First-principles data

Within r2SCAN with spin–orbit coupling, La2Fe5B4 (Fmmm) is found to have a spin contribution to the magnetization of 0.42 T.